Computed values

C2H2KN5O2 (space group #14) was studied in r2SCAN+rVV10, where its N 2p electron count per atom (filled states) equals 3.1, its N 2p-band center vs. VBM (occupied states) equals -4.27 eV, its H 1s electron count per atom (filled states) equals 0.7 and its H 1s-band center vs. VBM (occupied states) equals -6.64 eV. Within r2SCAN, AlGa3Ti5 (space group #193) is found to have a worst-axis resistivity scaling figure of merit ρ0 × λ of 39.7 ×10⁻¹⁶ Ω m². V_O-V_Hf in monoclinic HfO2 was studied in PBE0, where its triple acceptor level (3-/2-) above Ev equals 5.53 eV. AgCuLa2Mg2P4 (space group #8) was studied in r2SCAN, where its unit cell dimension a equals 15.73 Å, its b lattice parameter equals 4.207 Å, its length of lattice vector c equals 7.290 Å, its volumetric mass density equals 4.829 g cm⁻³, its average nearest-neighbor distance equals 2.603 Å and its lattice angle β of the conventional cell equals 117.6 °. Within r2SCAN, Mg2PPd3 (space group #166) is found to have a mean atoms-in-molecules (AIM) basin volume for Mg of 6.3 Å³, a mean atoms-in-molecules (AIM) basin volume for Pd of 21.8 Å³ and a mean atoms-in-molecules (AIM) basin volume for P of 16.7 Å³. MoNa2Nb2S6 (space group #155) was studied in r2SCAN, where its Nb 4d electron count per atom (filled states) equals 4.1, its Mo 4d electron count per atom (filled states) equals 5.2, its Mo 4d-band center vs. VBM (occupied states) equals -3.10 eV, its S 3p electron count per atom (filled states) equals 4.6 and its S 3p-band center vs. VBM (occupied states) equals -3.93 eV. AgP3S6 (space group P2/c) was studied in r2SCAN and r2SCAN+rVV10 (remark: has imaginary modes), where its optical dielectric constant equals 6.94, its RI equals 2.63, its birefringence δ equals 0.846, its optical reflectivity at photon energies below Eg equals 0.202, its electronic polarizability volume equals 34.3 Å³ per formula unit and its highest polar LO phonon frequency equals 658 cm^-1. Within r2SCAN+D4, Sb2Se5Te (space group #63) is found to have an atomic volume of 32.2 Å³/atom. Within r2SCAN, Nb2Co3Ge (space group P63/mmc) is found to have a bulk modulus B0 of 197 GPa. As2MgP2 (space group #14) was studied in PET-MAD-S 1.6+D3(BJ) (machine-learned potential), where its isotropic shear modulus μ (Hill approximation) equals 36.37 GPa, its E_Hill equals 93.82 GPa, its ω_max(Γ) of the simulation cell equals 413.3 cm^-1, its E_mix (ref. MgP4 and MgAs4, both P21/c) equals 27.13 meV per atom, its polycrystalline Poisson's ratio ν (Hill average) equals 0.290 and its polycrystalline longitudinal sound velocity equals 5.738 km/s. Within r2SCAN+rVV10, O6Te2Th (space group #60) is found to have a volumetric mass density of 7.42 g cm⁻³, a signed distance to the hull of all other phases (positive above) of 50 meV per atom and a cohesive energy of the solid of 5.29 eV atom⁻¹. Measurements on O6Te2Th (cubic) find a density of 5.95 g/cm³ (X-ray density, powder X-ray diffraction). The point defect Ga_Sb (site 2 of 3) in SbTe (space group #164) (5.56% Ga doping) was studied in r2SCANh (remark: doubtful), where its calculated gap between the highest occupied and lowest unoccupied levels equals 0.171 eV.